DFT results

1. Cr2Ni5Ir (Pbam): r2SCAN meta-GGA μ_0M 0.43 T, spin polarization ratio at the Fermi level 79 %